Calculated properties

## MgZn₂CrN₄ (Pmn2₁, no. 31), 600 K
r2SCAN results
cubic forces at classical thermal displacements percent of harmonic: 22
four phonon percent of heat carrying phonons scattering: 10
tunnelling percent of conductivity: 4

## thulium pentaphosphide (TmP₅) (P2₁/m, no. 11), 300 K
r2SCAN results
cubic forces at classical thermal displacements percent of harmonic: 16
four phonon percent of heat carrying phonons scattering: 3
tunnelling percent of conductivity: 1

## CaGeIrO₆ (P-31c, no. 163), 600 K
r2SCAN results
cubic forces at classical thermal displacements percent of harmonic: 19
four phonon percent of heat carrying phonons scattering: 7
tunnelling percent of conductivity: 8

## thiospinel CoRh₂S₄ (Fd-3m, no. 227), 600 K
r2SCAN results
cubic forces at classical thermal displacements percent of harmonic: 22
four phonon percent of heat carrying phonons scattering: 8
tunnelling percent of conductivity: 2

## CaZnGeO4 (Cmcm), at 300 K
r2SCAN results
cubic forces at classical thermal displacements percent of harmonic: 17
four phonon percent of heat carrying phonons scattering: 6
tunnelling percent of conductivity: 4

## La₂ScCrS₆ (P2₁/c, no. 14), 600 K
r2SCAN results
cubic forces at classical thermal displacements percent of harmonic: 24
four phonon percent of heat carrying phonons scattering: 11
tunnelling percent of conductivity: 24

## SiH (P-3m1, no. 164), 300 K
r²SCAN+rVV10 results
cubic forces at classical thermal displacements percent of harmonic: 18
four phonon percent of heat carrying phonons scattering: 22

## LaMnOSe₂ (C2/m, no. 12), 600 K
r2SCAN results
cubic forces at classical thermal displacements percent of harmonic: 26
four phonon percent of heat carrying phonons scattering: 12
tunnelling percent of conductivity: 15

## MgH2Se2O8 (P21/c), at 300 K
r2SCAN results
cubic forces at classical thermal displacements percent of harmonic: 17

## CaMnOSe (Cmc2₁, no. 36), 300 K
r2SCAN results
cubic forces at classical thermal displacements percent of harmonic: 23
four phonon percent of heat carrying phonons scattering: 12
tunnelling percent of conductivity: 3

## RhAsS (Pca2₁, no. 29), 600 K
r2SCAN results
cubic forces at classical thermal displacements percent of harmonic: 15
four phonon percent of heat carrying phonons scattering: 4
tunnelling percent of conductivity: 1

## CuRhSnSe4 (Imma), at 300 K
r2SCAN results
cubic forces at classical thermal displacements percent of harmonic: 17
four phonon percent of heat carrying phonons scattering: 6
tunnelling percent of conductivity: 4